First-principles data

Crystal, Space group, Case, Method, Electronic heat capacity coefficient [mJ/(mol K²)], expt.
tetragonal lanthanum nickel borocarbide (LaNi2B2C), I4/mmm, -, PBEsol+DMFT, 5.418, -
D022 VPt3, I4/mmm, -, PBEsol+DMFT, 16.976, -
bcc columbium (Nb), -, -, PBEsol+DMFT, 3.918, Sommerfeld coefficient 7.66 mJ/(mol K²) (bcc)
cubic Ru5Ni3, Im-3m, -, PBEsol+DMFT, 45.320, -
CoPdNi4, P3m1, "(11-20) surface, 3.8 Å film", PBEsol+DMFT, 220.32, -
hexagonal Y6NiGe2, P-62m, -, PBEsol+DMFT, 27.729, -
NbCo3Si2, P4/mmm, -, PBEsol+DMFT, 16.812, -
tetragonal HfPd8, I4/mmm, +1% uniaxial strain along [001], PBEsol+DMFT, 14.130, -
orthorhombic Sc2TiN, Immm, -, PBEsol+DMFT, 8.248, -
tetragonal In2CuCl2Br2, I4/mmm, -, PBEsol+DMFT, 11.389, -
monoclinic Ni2TeSe3, C2/m, -, PBEsol+DMFT, 8.118, -
orthorhombic V2W3C5, Amm2, -, PBEsol+DMFT, 16.76, -
W2IrRu, I4/mmm, -, PBEsol+DMFT, 7.540, -
RuRhCoAl, P3m1, "(11-20) surface, 5.4 Å film", PBEsol+DMFT, 86.64, -
CuSbSe, Pmn21, "(100) surface, 9.6 Å film", PBEsol+DMFT, 2.481, -
rhombohedral LiRuO3, R-3m, -, PBEsol+DMFT, 9.260, -